First-principles data

Si2Se (space group Cmcm), substitutional Sb impurity at the Se site (Sb(Se)); r2SCAN+rVV10 with HSE06 band edges (remark: further charges may be stable); unpaired-electron count n_unp at a net charge of 0: 1
KPO3 (space group P21/c), K self-interstitial (K(i)); r2SCAN with HSE06 band edges (remark: further charges may be stable); unpaired-electron count n_unp at a net charge of +1: 0.00; unpaired-electron count n_unp at a net charge of 0: 1
olivine-type Mg2GeSe4, Ge-on-Mg antisite defect (Ge(Mg)), on the 4a site, fractional coordinates 0, 0, 0; r2SCAN with HSE06 band edges (remark: further charges may be stable); unpaired-electron count n_unp at a net charge of +2: 0.00; unpaired-electron count n_unp at a net charge of +1: 1; unpaired-electron count n_unp at a net charge of 0: 0.00